Calculated properties

formula; symmetry; case; method; result
ordered ZnSe0.2Te0.8; I-4m2, #119; -; GGA-PBEsol; "stiffness matrix element C13 41.99 GPa; stiffness matrix element C33 72.85 GPa; stiffness matrix element C44 33.02 GPa; Voigt-Reuss-Hill Poisson ratio ν_VRH 0.297; longitudinal wave velocity of the polycrystalline aggregate 3.884 km s⁻¹; aggregate shear-wave velocity V_S 2.088 km s⁻¹"
RuGe; P6/mmm; on the lattice of FeGe; r²SCAN; "stiffness matrix element C13 178.8 GPa; stiffness matrix element C33 374.5 GPa; stiffness matrix element C44 73.86 GPa; maximum spin magnetic moment on a single atom 0.884 μ_B; Voigt-Reuss-Hill Poisson ratio ν_VRH 0.386; longitudinal wave velocity of the polycrystalline aggregate 6.390 km s⁻¹"
InLa3S6; R3, #146; -; GGA-PBEsol; "stiffness matrix element C13 46.23 GPa; stiffness matrix element C33 59.47 GPa; stiffness matrix element C44 16.59 GPa; Voigt-Reuss-Hill Poisson ratio ν_VRH 0.379; longitudinal wave velocity of the polycrystalline aggregate 4.244 km s⁻¹; aggregate shear-wave velocity V_S 1.875 km s⁻¹"
Rb2TeBr4I2; I4/m, #87; -; HSE; "stiffness matrix element C13 5.59 GPa; stiffness matrix element C33 13.92 GPa; stiffness matrix element C44 3.83 GPa; Voigt-Reuss-Hill Poisson ratio ν_VRH 0.291; longitudinal wave velocity of the polycrystalline aggregate 1.747 km s⁻¹; aggregate shear-wave velocity V_S 0.949 km s⁻¹"
SrPtCuZn; R3m; -; GGA-PBEsol; "stiffness matrix element C13 22.89 GPa; stiffness matrix element C33 93.89 GPa; stiffness matrix element C44 15.25 GPa; unscreened plasma energy averaged over polarisation directions 4.848 eV; ab-plane unscreened plasma frequency 5.608 eV; product of resistivity and electron mean free path, averaged over directions 15.98 10⁻¹⁶ Ω m²"
In2AlP2As; P3m1; -; GGA-PBEsol; "stiffness matrix element C13 37.83 GPa; stiffness matrix element C33 129.8 GPa; stiffness matrix element C44 29.85 GPa; Voigt-Reuss-Hill Poisson ratio ν_VRH 0.285; empirical Vickers hardness estimate 5.169 GPa; longitudinal wave velocity of the polycrystalline aggregate 5.069 km s⁻¹"